Formula	Space group	Functional	Result
V9W4	R-3m, no. 166	PET-OMat-S (machine-learned potential)	unit cell volume (hexagonal axes) 559.0 Å³; number of atoms in the cell 39
CuMgO2	Cmme, no. 67	HSE06 hybrid DFT	volume of the unit cell (16 atoms) 151.5 Å³
Zn5GaSn	P4/mmm, no. 123	AM05	cell volume (7 atoms) 122.7 Å³
La5Si3	P6_3/mcm, no. 193	r2SCAN+rVV10	unit cell volume 476.2 Å³; number of formula units Z 2